DFT results

At the DFT (LDA) level, triclinic Ag2ZnHgAs2S6 in P1 shows a cell volume (12 atoms) of 241.6 Å³.
At the revPBE level, tetragonal Si2GeSn in P-4m2 shows a cell volume of 102.6 Å³, a number of formula units Z of 1 and a volume per atom of 25.64 Å³.
At the DFT-PBEsol level, tetragonal MoGeSi in I4mm shows a cell volume (Z = 2) of 84.09 Å³ and a volume per atom of 14.02 Å³.
According to DFT-HSE06, cubic CoIn4 in Pm-3m has a cell volume (5 atoms) of 121.2 Å³.
According to DFT-PBEsol, tetragonal AgLi8 in I4/mmm has a cell volume (18 atoms) of 326.0 Å³ and a volume per atom of 18.11 Å³.
At the DFT-PBEsol level, tetragonal Cs2TaNbO6 in P4/mmm shows a cell volume (10 atoms) of 137.7 Å³.
According to rVV10, triclinic AsSI in P-1 has a cell volume of 178.0 Å³ and a number of formula units Z of 2.
At the DFT-PBE level, WO3 in Pbca shows a cell volume (Z = 8) of 457.6 Å³ and a volume per atom of 14.30 Å³.
According to DFT-r2SCAN, triclinic Mn4Al11 in P-1 has a cell volume (Z = 1) of 213.3 Å³.
According to DFT-PBEsol, trigonal Cd5HgS6 in P-3m1 has a cell volume (Z = 1) of 238.5 Å³.
According to DFT-PBEsol, monoclinic In2GaSb3 in Cm has a cell volume of 781.1 Å³ and a number of formula units Z of 4.
According to r2SCAN+U, perovskite KCoF3 in Pm-3m has a cell volume of 67.15 Å³ and a number of atoms in the cell of 5.